{"compound": "YAuZn", "space_group": "Pnma", "method": "PET-OMAD-S (machine-learned potential)", "bulk modulus B0 [GPa]": 89}
{"compound": "HgCdTe2", "space_group": "P-4m2", "system": "electrons", "method": "r2SCAN + spin-orbit coupling", "remark": "The undoped crystal's own electrons and holes change the coefficient by 10 μV/K or more up to 10¹⁸ per cm³ at 600 K and up to 10¹⁹ at 900 K, and the second set's often at heavier doping and lower temperature too. Those values hang on the gap, and on giving electrons and holes the same relaxation time. r2SCAN usually makes a gap too narrow. HSE06 gives these bands a gap of 0.45 eV", "Seebeck coefficient at room temperature and a carrier concentration of 1e+18 cm⁻³ [μV/K]": -79, "Seebeck coefficient at room temperature and a carrier concentration of 1e+19 cm⁻³ [μV/K]": -40}